r²SCAN+rVV10 run on In₄AsSe (No. 164) finished: calculated density = 6.62 g/cc, energy above the lowest-energy combination of other phases = 44 meV/atom, energy of cohesion = 3.02 eV per atom, D(E_F) = 0.25 per eV per atom